cubic scandium sesquioxide in Ia-3, cubic, Si(Sc)–N(O) pair by HSE06 hybrid DFT => (+/2+) level relative to the valence band maximum 1.96 eV, (+/2+) level's depth below the conduction band minimum 3.73 eV, (0/+) level relative to the valence band maximum 2.12 eV, (0/+) level's depth below the conduction band minimum 3.57 eV, (2-/0) level relative to the valence band maximum 5.22 eV, (2-/0) level's depth below the conduction band minimum 0.48 eV
Nb2 Ta2 Ti1 (100) in C2/m, monoclinic, 13.4 Å film by r2SCAN meta-GGA => average nearest-neighbour interatomic distance 2.740 Å, slab thickness d between the centres of the outermost atoms 11.74 Å, smallest interatomic separation 2.695 Å
Ag3NiNbO5 in P-1 by r2SCAN+U => volume 13.7 Å³ per atom
Ge1 Ni2 Tm6 in Immm, orthorhombic by r2SCAN meta-GGA => ⟨ε2^inter⟩ (λ = 800–2500 nm) 39.5, volume-normalized absorption cross-section of a small spherical particle in water, averaged over λ = 700–1350 nm 5.7 μm² per μm³, volume-normalized absorption cross-section of a small spherical particle in water, averaged over λ = 400–700 nm 16.5 μm² per μm³
Al3 Cr1 Ge2 Zr3 in P-62m, hexagonal by r2SCAN meta-GGA => magnetization M 0.00 Bohr magnetons per atom
cubic BaMoO3, -1% uniaxial strain along [111] by SG4 => volume 12.8 Å³ per atom
Al1 Sb1 Te1 Zn1 in R3m, rhombohedral by HSE06 hybrid DFT => static dielectric constant ε0 10.8
Ag1 F6 Ga1 Sn1 in P312, trigonal, -3% biaxial strain in the (11-20) plane by r2SCAN meta-GGA (remark: without LO-TO splitting) => highest Γ-point phonon frequency 522 cm⁻¹
Pmc21 AlInN2(010) [wurtzite (10-10)] on C2/c Nb2O5(100) by r2SCAN+rVV10 with HSE06 band edges => hole barrier from AlInN2 into Nb2O5 1.38 eV, electron barrier from Nb2O5 into AlInN2 -0.21 eV
Mg2 N5 Ta1 Ti1 W1 in P63mc, hexagonal by r2SCAN meta-GGA => calculated density 8.89 g/cm^3, E_compound − E_competing phases 75 meV atom⁻¹, cohesive energy 6.09 eV atom⁻¹, density of states at the Fermi level 0.15 per eV per atom
La6Mg23Ir in Fm-3m by r2SCAN meta-GGA => N(EF) including spin-orbit coupling 0.79 per eV per atom, E_coh with spin-orbit coupling 2.48 eV atom⁻¹
Co4 In1 Ti3 in P4/mmm, tetragonal by r2SCAN meta-GGA => Ti 3d orbital occupancy per atom 2.9, Ti 3d-band center vs. EF (occupied states) -2.27 eV, Co 3d orbital occupancy per atom 7.8, Co 3d-band center vs. EF (occupied states) -2.30 eV, In 5s orbital occupancy per atom 1.2, In 5s-band center vs. EF (occupied states) -6.88 eV